r2SCAN gives Mn2BeAl (Fm-3m) a volume of the conventional unit cell of 198.6 Å³, a number of formula units Z of 4 and a volume per atom of 12.41 Å³.

SevenNet-l3i5+D3(BJ) (machine-learned potential) gives RuSe2 (Pnnm) a volume of the conventional unit cell of 108.7 Å³ and a number of atoms in the cell of 6.